DFT results

r²SCAN+U gives NiW2O6 (P42/mnm) a unit-cell volume of 199.1 Å³ and a number of formula units Z of 2.

r²SCAN+U gives Cs₂NiTcO₆ (P-1) a unit-cell volume (Z = 2) of 414.8 Å³ and a volume per atom of 20.74 Å³.

MS2 predicts that CaC2-type lutetium dicarbide (I4/mmm) has a unit-cell volume of 75.66 Å³ and a number of atoms in the cell of 6.

PBEsol gives NaLi₂V₃O₆ (Cm) a unit-cell volume of 205.8 Å³, a number of formula units Z of 2 and a volume per atom of 8.573 Å³.

MACE-MPA-0 (machine-learned potential) gives PrFe₂ (Fd-3m) a unit-cell volume (Z = 8) of 419.3 Å³.

HSE06 gives MgAs₂ (I4₁22) a unit-cell volume of 288.3 Å³ and a number of formula units Z of 4.

r²SCAN+U gives CuPdO₂ (P4₂/mmc) a unit-cell volume of 186.6 Å³ and a number of formula units Z of 4.

r2SCAN predicts that V₄MnIr (P3m1) has a unit-cell volume (6 atoms) of 78.96 Å³.

PET-OMAD-S (machine-learned potential) predicts that Ge3Si (P3m1) has a unit-cell volume of 176.0 Å³ and a number of formula units Z of 2.

r2SCAN predicts that AgPdO₃ (Cmmm) has a unit-cell volume (20 atoms) of 235.4 Å³.

PBEsol gives PbGa4 (P4/nbm) a unit-cell volume of 213.5 Å³, a number of formula units Z of 2 and a volume per atom of 21.35 Å³.

r²SCAN+rVV10 gives CuSe₃Br (Pmna) a unit-cell volume of 497.4 Å³ and a number of atoms in the cell of 20.

r²SCAN-L gives ordered AlP₀.₅As₀.₅ (R-3m) a unit-cell volume (hexagonal axes) of 410.0 Å³ and a number of atoms in the cell of 24.

MS0 gives B₄AlP₃As₂ (Imm2) a unit-cell volume (20 atoms) of 281.4 Å³.

r²SCAN+rVV10 gives TlFe2Se2 (C2/m) a unit-cell volume of 210.0 Å³ and a number of atoms in the cell of 10.

r2SCAN predicts that CsNdO₂ (P6₃/mmc) has a unit-cell volume of 161.9 Å³ and a number of formula units Z of 2.

PBEsol gives Cu₂AlGaSSe₃ (P1) a unit-cell volume of 164.5 Å³ and a number of atoms in the cell of 8.

PET-OMat-S (machine-learned potential) predicts that D022-ordered CrNi₃ (remark: not the ground state) has a unit-cell volume of 87.62 Å³, a number of atoms in the cell of 8 and a volume per atom of 10.95 Å³.

PBEsol gives silver bismuth sulfide (R-3m) a unit-cell volume (hexagonal axes, 12 atoms) of 335.0 Å³.

r2SCAN predicts that Zr5TiTa2N2 (I4/mmm) has a unit-cell volume of 350.2 Å³ and a number of formula units Z of 2.

MACE-MPA-0 (machine-learned potential) gives LiBiO3 (R-3) a unit-cell volume (hexagonal axes, Z = 6) of 390.2 Å³.

AM05 gives InGaO₃ (R3c) a unit-cell volume (hexagonal axes, Z = 6) of 337.5 Å³.

LDA gives InAl₄As₄Sb (I-4m2) a unit-cell volume of 489.2 Å³ and a number of formula units Z of 2.

r²SCAN+rVV10 predicts that Ga(CO₃)F (C222₁) has a unit-cell volume of 227.8 Å³, a number of atoms in the cell of 24 and a volume per atom of 9.490 Å³.